When tetragonal Hf2TiVN (P4/mmm) is calculated with HSE06 (remark: without LO-TO splitting), the highest optical phonon frequency at Γ is 619 1/cm.
We ran PBEsol on tetragonal CaNi4SiP2 (P4/mmm) and found that its lowest zone-center optical phonon frequency (negative if imaginary) is 124.8 1/cm, its phonon-limited in-plane resistivity ρ_ab at room temperature is 15.91 μΩ-cm, its phonon contribution to the c-axis resistivity at room temperature is 22.46 μΩ-cm, its electron-phonon coupling strength λ is 0.316 and its electron MFP at room temperature is 7.261 nm.
When orthorhombic Cs2Hg3S4 (Ibam) is calculated with r²SCAN+rVV10 and r²SCAN, the band center of the strongest IR absorption is 104 1/cm, the intensity of the strongest IR band is 389 km/mol, the total IR intensity is 1858 km/mol and the highest LO frequency of the IR-active modes is 360 1/cm.
We ran r2SCAN on monoclinic ZrNbO4 (C2/m) and found that its elastic stiffness C11 is 299 GPa, its elastic stiffness C12 is 145 GPa, its elastic stiffness C13 is 102 GPa, its elastic stiffness C22 is 343 GPa, its elastic stiffness C23 is 95.7 GPa and its elastic stiffness C33 is 315 GPa.
When CsY2Ag3Te5 (Cmcm) is calculated with r2SCAN, the E_form is -1.06 eV atom⁻¹.
We ran r2SCAN on U3Ni4P4 (Immm) and found that its shortest Ni–P distance is 2.19 Å, its shortest U–Ni distance is 2.92 Å and its shortest U–P distance is 2.94 Å.
When trigonal TlCuPtCl6 (P312) is calculated with HSE06, the calculated direct gap E_g^dir is 1.08 eV, the calculated energy gap including spin-orbit interaction is 1.08 eV and the calculated minimum direct band gap with spin-orbit coupling is 1.10 eV.
When the (110) facet of monoclinic lanthanum yttrium sulfide (P21/m) (10.6 Å slab) is calculated with r2SCAN, the calculated energy gap is 1.84 eV.
When orthorhombic Mn3Pt4Ni4 (Immm) ((001) plane strained biaxially by -0.75%) is calculated with PBEsol (remark: not the ground state), the unit-cell parameter a is 2.674 Å, the b lattice parameter is 3.504 Å, the c-axis lattice parameter is 29.58 Å, the density is 14.14 g/cm3, the ⟨d_NN⟩ is 2.545 Å and the minimum first-shell coordination distance d_min of Mn is 2.516 Å.
When the (113) surface of CaNiIn5 (P4/mmm) (no spin) is calculated with r2SCAN, the E_vac − E_F is 3.78 eV.
When orthorhombic Sr2ZnAsP (Cmc21) (T = 300 K) is calculated with r²SCAN+rVV10, the κ_lat (a axis) is 2.6 W/(m·K), the phonon thermal conductivity along b is 0.89 W/(m·K) and the κ_L along c is 1.6 W/(m·K).
When Co2AlO4 (Imma) is calculated with r²SCAN+U shifted to the HSE06 gap, the zero-frequency electronic refractive index is 2.12, the electronic contribution to the dielectric constant is 4.47, the real refractive index (589 nm) is 2.20, the birefringence in the long-wavelength limit is 0.037, the optical anisotropy Δn (589 nm) is 0.033 and the ν_d is 16.